| Formula | Space group | System | Method | Result |
|---|---|---|---|---|
| U2W3Si4 | P21/c | (001) surface, ending in U over 2 Si | r2SCAN | workfunction 3.26 eV |
| Ba₂Pd₂Ag | Immm | - | r2SCAN | unscreened Drude ħω_p 3.23 eV; unscreened plasma energy (minimum over polarisation directions) 2.29 eV; lowest plasmon energy ħω_pl 7.09 eV; solar absorptance of an opaque sample 53 %; visible transmittance T_vis at a film thickness of 10 nm 38 %; spectral width of the hyperbolic regime 0.00 eV |